Computed values

Calculations on Sc$_{6}$Al$_{2}$CO (No. 225) with SevenNet-0 (machine-learned potential) yield a cell volume (Z = 4) of 706.3 Å³.
Calculations on pyrite-type MnTe2 (Pa-3) with AM05 yield a cell volume of 256.7 Å³ and a number of atoms in the cell of 12.
With r2SCAN+rVV10, we obtain for GaF3·3H2O (R3m) a cell volume (hexagonal axes) of 335.8 Å³, a number of atoms in the cell of 39 and a volume per atom of 8.610 Å³.
With r2SCAN, we obtain for Ta$_{7}$Mo$_{2}$Ga$_{3}$ (No. 131) a cell volume of 400.6 Å³ and a number of atoms in the cell of 24.
With r2SCAN+U, we obtain for TaV$_{2}$O$_{6}$ (No. 1) a cell volume of 102.8 Å³ and a number of formula units Z of 1.
Calculations on Nb$_{5}$Pd (No. 123) with AM05 yield a cell volume (6 atoms) of 103.4 Å³.
Calculations on KPb$_{2}$YBr$_{8}$ (No. 10) with r2SCAN+rVV10 yield a cell volume (Z = 1) of 429.1 Å³.
Calculations on Si8BAs (P1) with r2SCAN yield a cell volume of 185.9 Å³ and a number of atoms in the cell of 10.
With PET-OMAD-S (machine-learned potential), we obtain for Sr$_{2}$CuWS$_{6}$ (No. 225) a cell volume of 825.7 Å³, a number of formula units Z of 4 and a volume per atom of 20.64 Å³.
Calculations on Cd$_{2}$ZnSeTe$_{2}$ (No. 21) with optB88-vdW yield a cell volume (12 atoms) of 339.1 Å³.
Calculations on NiAuCu$_{2}$ (No. 160) with HISS yield a cell volume (hexagonal axes) of 164.3 Å³ and a number of formula units Z of 3.
Calculations on Mn$_{2}$SbO$_{6}$ (No. 136) with PBE yield a cell volume (Z = 2) of 192.6 Å³.